Crystal & Symmetry & System & Theory & Result \\
\hline
Br1 Cl1 H2 Sr2 & P4mm & - & PET-OMAD-S (machine-learned potential) & compression modulus 37 GPa \\
Al1 Ga3 O6 & Cm & uniaxial strain ∥ [010]: -0.8% & DFT-PBE & harmonic mean of the directional hole effective masses 3.342 m_0; energy difference ΔE with respect to the unstrained lattice 0.633 meV per atom; uniaxial normal stress (compression negative) -2.190 GPa \\
Cl5 Cs1 Mn1 Pd1 & Imma & - & DFT-PBE & density ρ 2.41 g/cc; ΔE vs. competing phases 71 meV per atom; cohesive energy (E$_{coh}$) 3.03 eV per atom \\
CsCl-type TiOs & - & - & DFT-PBEsol & D(E) averaged from about 0.2 eV below to about 0.2 eV above E$_F$ 0.192 states/eV per atom; average v$_F$ 7.768 10⁵ m/s; Voigt–Reuss–Hill shear modulus 144.2 GPa; VRH-averaged elastic modulus E 367.2 GPa; elastic stiffness constant C$_{11}$ 504.0 GPa; elastic stiffness constant C$_{12}$ 153.5 GPa \\
K1 O2 Y1 & R-3m & - & PET-OMat-S (machine-learned potential) & Tr(κ$_L$)/3 at 300 K 7.207 W/m·K; lattice thermal conductivity perpendicular to the c axis at 300 K 8.979 W/m·K; κ$_{ph}$ ∥ c at 300 K 3.665 W/m·K; lattice thermal conductivity (κ$_{xx}$ + κ$_{yy}$ + κ$_{zz}$)/3 at 300 K with one isotope per element 7.254 W/m·K \\
α-Zr$_2$N$_2$S & - & ε$_{biax}$ = -1.5% in the (0001) plane & DFT-PBEsol & elastic stiffness constant C$_{33}$ 273.8 GPa; elastic stiffness constant C$_{44}$ 102.3 GPa; energy difference ΔE with respect to the unstrained lattice 7.471 meV per atom; direction-averaged in-plane stress σ$_{ip}$ (positive for tension) -5.691 GPa; Poisson's ratio (Voigt–Reuss–Hill average) 0.298; polycrystalline longitudinal sound velocity 7.230 km/s \\
Hf1 Na2 Se3 & C2/m & start: r²SCAN & G0W0 from r2SCAN & minimum direct G0W0 band gap (r2SCAN starting point) 3.11 eV; difference between the direct and fundamental band gaps (G0W0 from r2SCAN) 0.17 eV \\
Zr2Al4C5 & R-3m & - & DFT-r2SCAN & computed VBM–CBM gap 0.00 eV \\
Tl3TaS4 & I-43m & - & r2SCAN+rVV10 & density ρ 6.84 g/cc; ΔE vs. competing phases -34 meV per atom; cohesive energy (E$_{coh}$) 4.25 eV per atom \\
Pt/Co$_3$/Ag$_1$ stack under −2.5% strain & - & - & spin-polarised PBEsol & work function 4.65 eV \\
Au1 Gd1 Pt1 & Imm2 & - & DFT-r2SCAN & density ρ 14.24 g/cc; cohesive energy (E$_{coh}$) 5.31 eV per atom; total DOS at the Fermi energy 0.411 per eV per atom \\
KScGeS4 & P21 & - & GW (G0W0 from r2SCAN) & computed VBM–CBM gap 3.75 eV \\